Calculated properties

| crystal | space group | method | result |
|---|---|---|---|
| NaCNS | Pnma | HSE12s | computed widest gap near the Fermi level 5.415 eV; computed gap between filled and empty levels 5.415 eV |
| Zn2AgMgBa | Imm2 | r2SCAN | mean Bader basin volume (Ba) 28.1 Å³; mean Bader basin volume (Mg) 9.3 Å³; mean Bader basin volume (Ag) 31.8 Å³; mean Bader basin volume (Zn) 25.9 Å³ |
| CaAg3O(PO4)3 | P21/m | r2SCAN | magnetisation 0.009 T; spin polarisation at Fermi level -21 % |
| FeCm4OS6 | P6_3mc | r2SCAN | electrons per atom (filled shells, Fe 3d) 6.4; band centre from the valence band top (filled shells, Fe 3d) -3.11 eV; electrons per atom (filled shells, Cm 6d) 1.4; band centre from the valence band top (filled shells, Cm 6d) -3.36 eV; electrons per atom (filled shells, Cm 5f) 7.1; band centre from the valence band top (filled shells, Cm 5f) -2.89 eV |